r²SCAN+rVV10 run on triclinic CuBi2S3 (space group P-1, #2) finished: Bader volume averaged over Bi sites = 25.8 Å³, Bader volume averaged over Cu sites = 15.7 Å³, Bader volume averaged over S sites = 26.7 Å³
r²SCAN+rVV10 run on monoclinic Ba2SiTe2S2 (space group P21/m, #11) finished: Bader volume averaged over Ba sites = 27.3 Å³, Bader volume averaged over Si sites = 10.0 Å³, Bader volume averaged over Te sites = 46.7 Å³, Bader volume averaged over S sites = 30.9 Å³